Calculated properties

PbZrTi2O7 in P21/m
functional: HSE
calculated band gap: 3.54 eV

orthorhombic RbPSe6 in Pca2_1, no. 29
functional: PBE0
calculated band gap: 3.49 eV

Li2V2Se3S in P3m1, on the lattice of Li2Nb2Se3S
functional: CAM-B3LYP
calculated band gap: 2.62 eV

trigonal Hg3ZnSeSTe2 in P3m1, no. 156, 2 + 2 superlattice
functional: HSE
calculated band gap: 0.00 eV

hexagonal calcium palladium telluride CaPdTe in P-6m2, no. 187
functional: HSE
calculated band gap: 0.00 eV

orthorhombic NbWCN in Amm2, no. 38
functional: HSE
calculated band gap: 0.00 eV

tetragonal lead iron sulfide PbFe2S4 in I4/m, no. 87
functional: MS-PBEl
calculated band gap: 0.91 eV

hexagonal intermetallic TaWMo2Co12 in P-6m2, no. 187
functional: SCAN+rVV10
calculated band gap: 0.00 eV

beta-MoB in Cmcm, +3.6% biaxial strain in the (100) plane, other dimensions held
functional: revTPSS
calculated band gap: 0.00 eV
lab value: unstrained MoB (β, Cmcm): band gap 0 eV (metallic, no gap)

rhombohedral cadmium yttrium lead oxide CdY2PbO6 in R3, no. 146, on the lattice of CdBi2PbO6
functional: r²SCAN
calculated band gap: 1.69 eV

orthorhombic nickel titanium nitride NiTi6N4 in Cmcm, no. 63
functional: r²SCAN
calculated band gap: 0.00 eV

orthorhombic palladium silver gold selenide PdAgAuSe in Amm2, no. 38, 1 + 1 superlattice
functional: HSE
calculated band gap: 0.00 eV

monoclinic Li2MnSiO4(CO3) in P2_1/m, no. 11
functional: HSE
calculated band gap: 3.55 eV

Mg4SnO5 in I4/mmm
functional: r²SCAN+rVV10
calculated band gap: 2.59 eV

orthorhombic thallium iron sulfide Tl3Fe2S4 in Pnma, no. 62
functional: HSE
calculated band gap: 1.94 eV

orthorhombic tantalum platinum selenide TaPtSe5 in Cmcm, no. 63, 2D slab, 2 layers
functional: MS-B86bl
calculated band gap: 0.00 eV

tetragonal CsRbBr2F2 in I4mm, no. 107, (100) surface plane, 6.2 Å film
functional: HSE
calculated band gap: 2.46 eV

Fe3AlSiGe in P4/mmm, 1 + 1 superlattice
functional: HSE12
calculated band gap: 0.00 eV

tetragonal tungsten dioxide in I4/m, no. 87
functional: HSE
calculated band gap: 1.42 eV

CoSn4 in Ccce
functional: HSE
calculated band gap: 0.00 eV

rhombohedral Pb2Sn2SeTe3 in R3m, no. 160
functional: HSE12s+SOC
remark: doubtful: the gap is so narrow that the bands may be crossed or inverted
calculated band gap: 0.08 eV

hexagonal intermetallic Pd5Mg in P-62m, no. 189, on the lattice of Pd5Zn
functional: r²SCAN
calculated band gap: 0.00 eV

orthorhombic intermetallic Sr2NiCuSn4 in Amm2, no. 38
functional: r²SCAN
calculated band gap: 0.00 eV

Ir10CoNi in I4/mmm
functional: HSE
calculated band gap: 0.00 eV